When the (100) surface of Al3GaP4 (space group P2_1/c) (against: water) is calculated with r2SCAN+rVV10, the surface semilocal ionisation energy is 5.74 eV and the surface semilocal electron affinity is 3.60 eV.
When the (001) surface of HfCuF7 (space group P2_1) is calculated with r2SCAN+rVV10, the surface semilocal ionisation energy is 11.29 eV and the surface semilocal electron affinity is 9.52 eV.
When the (010) surface of BiZnF7 (space group Imma) is calculated with r2SCAN+rVV10, the surface semilocal ionisation energy is 10.09 eV and the surface semilocal electron affinity is 8.50 eV.